First-principles data

Within r²SCAN, TbCoB (P4/nmm) is found to have a density of 8.00 g/cm³, an energy relative to competing phases of -22 meV atom⁻¹ and a DOS at EF of 0.48 per eV per atom.
a-(ZrO₂)₀.₈₇₆(Ta₂O₅)₀.₁₂₄ was studied in r2SCAN+rVV10 (remark: a learned potential made the glass), where its density equals 6.144 g/cm³, its Young's modulus equals 119.978 GPa, its average cation CN equals 6.337, its average bond length equals 2.095 Å and its energy of formation from the elements equals -3.505 eV/atom.